Q: What does r2SCAN give for Fe₃NiTi₄ (space group Pmmm, orthorhombic)?
A: The PDOS(EF) of titanium 3d orbitals per eV per atom of Ti is 0.44, the PDOS(EF) of iron 3d orbitals per eV per atom of Fe is 0.41 and the PDOS(EF) of nickel 3d orbitals per eV per atom of Ni is 0.44.

Q: What does r2SCAN+U give for B₂CoCrO₆ (space group R3̄, rhombohedral) (T/K = 300)?
A: The median heat-carrier MFP is 77 nm, the median phonon group velocity (heat-carrying modes) is 5.0 km s⁻¹ and the median heat-carrier lifetime is 14 ps.

Q: What does r2SCAN give for AcO₆PaSr₂ (space group P2₁/c, monoclinic)?
A: The E(VB) − E(VB−1) is 0.00 eV.

Task: estimate the r2SCAN result for CdZnS2 (space group P-4m2) (at 600 K).
Answer: median heat-carrier MFP 66 nm, median phonon group velocity (heat-carrying modes) 2.2 km s⁻¹ and median heat-carrier lifetime 29 ps

Task: estimate the LDA result for Al₂C₂Ca (space group P3̄m1, trigonal) (P = 4 GPa).
Answer: V/N 12.1 Å³/atom

Task: estimate the r2SCAN result for Ba₂N₂Zn (space group I4/mmm, tetragonal).
Answer: high-frequency dielectric constant ε∞ 6.36, ionic contribution to the dielectric constant 22.3, refr. index 2.52, birefringence Δn 0.649, sub-gap reflectivity R 0.187 and electronic contribution to the polarizability 17.2 Å³ per formula unit

Task: estimate the rev-vdW-DF2 result for NbS₄W (space group P2/m, monoclinic).
Answer: density of states within about 0.2 eV of the Fermi energy 0.511 states/eV per atom

Task: estimate the r2SCAN+U result for Ti2O2F3 (space group Cc).
Answer: mean atoms-in-molecules (AIM) basin volume for Ti 7.4 Å^3, mean atoms-in-molecules (AIM) basin volume for O 12.9 Å^3 and mean atoms-in-molecules (AIM) basin volume for F 13.3 Å^3

Task: estimate the r2SCAN+rVV10 result for PdTi2S6 (space group P-1).
Answer: CBM effective mass 0.55 m0

Q: What does PBEsol give for Co4ZnGa11 (space group P2/m)?
A: The V/N is 15.1 Å³/atom.

Task: estimate the r2SCAN+U result for NiO₇P₂Zn (space group P1̄, triclinic).
Answer: specific isochoric heat capacity cv at T = 298 K 0.602 J/g·K

Task: estimate the r2SCAN+rVV10 result for CrLiP₂Se₆ (space group C2, monoclinic).
Answer: asymptotic Curie temperature 68 K

Task: estimate the r2SCAN result for Ba₄Cu₆O₁₃Y₂ (space group Fmmm, orthorhombic).
Answer: B/G 2.10, longitudinal elastic wave velocity (vl) 5.36 km s⁻¹, shear wave velocity 2.89 km s⁻¹, vm 3.22 km s⁻¹, characteristic Debye temperature Θ 398 K and theoretical minimum κL 1.1 W/(m·K)

Q: What does r2SCAN+U give for CdFeO₈S₂ (space group C2/m, monoclinic)?
A: The density-of-states mass of conduction electrons is 0.55 m0, the conduction band effective density of states Nc at 300 K is 1e+19 cm⁻³, the separation between the lowest conduction band and the next one of the same spin is 0.51 eV, the mdh* is 24 m0, the hole effective density of states (Nv) at 300 K is 2.9e+21 cm⁻³ and the spacing between the uppermost valence band and the next one of like spin is 0.98 eV.

Q: What does LDA give for Sc₂Se₂Te (space group Immm, orthorhombic)?
A: The softest optical mode frequency at q = 0 (negative if unstable) is 49.97 cm-1.

Q: What does HSE06 give for Nb_V in MgO₃V (space group Cmcm, orthorhombic) (1 out of 8) (remark: doubtful: it includes the strain energy of another functional's geometry)?
A: The substitution energy is 0.73 eV.

Task: estimate the r2SCAN result for Zr5Sb (space group C2/m).
Answer: Zr–Zr nearest-neighbor distance 3.10 angstrom and nearest-neighbour Zr–Sb distance 3.12 angstrom

Task: estimate the r2SCAN+U result for Ce₂O₅Ti (space group Pnma, orthorhombic).
Answer: saturation magnetisation μ_0M_s 0.19 T

In experiments on Sn (β, tetragonal, I41/amd), the work function is 4.38 eV (photoelectric).
Q: What does LDA give for the (110) facet of Sn (space group Pa3̄, cubic) (8.5-Å-thick slab) (remark: doubtful: the cells may differ in a second way, such as a distortion that only some of them made, so their differences needn't come from the stated change)?
A: The E_vac − EF is 4.22 eV.

Q: What does r2SCAN+rVV10 give for Au₂Br₂ORb₆ (space group C2/m, monoclinic)?
A: The theoretical minimum direct energy gap is 1.55 eV and the theoretical fundamental gap including spin–orbit effects is 1.49 eV.

Task: estimate the HSE06 result for Na2W2O7 (space group Cmc21).
Answer: theoretical minimum direct energy gap 3.92 eV, ρ 6.26 g cm⁻³ and energy relative to competing phases 25 meV atom⁻¹

Q: What does r2SCAN give for PrRh3B2 (space group P6/mmm)?
A: The resistivity × MFP, worst axis is 22.4 ×10⁻¹⁶ Ω m².

Q: What does r2SCAN+rVV10 give for P63/mmc Ru2B3(10-12) on Pmc21 ScAlN2(010) [wurtzite (10-10)] (remark: this method failed a lab check: work of separation)?
A: The work per unit area to separate the interface into two free surfaces is 2.86 J/m2.

Task: estimate the r2SCAN+rVV10 result for C₂H₈Ag₂ClN₅O₃S₂ (space group P1̄, triclinic).
Answer: E_above_hull 242 meV atom⁻¹, atomisation energy per atom 3.86 eV atom⁻¹ and ρ 2.87 g cm⁻³